formula & space group & method & longitudinal piezoelectric e constant maximised over direction [C m⁻²] & longitudinal piezoelectric d constant maximised over direction [pC/N] & max. shear d coefficient [pC/N] & absolute value of the hydrostatic piezoelectric modulus d$_{h}$ [pC/N] & piezoelectric voltage constant g$_{33}$ maximized over crystal orientation [mV m/N] & square of the maximum thickness-mode electromechanical coupling factor [%] \\
\hline
GaAl$_{2}$P$_{3}$ & No. 9 & DFT-r2SCAN & 0.05 & 0.4 & 0.6 & 0.0 & 4.0 & 0.0 \\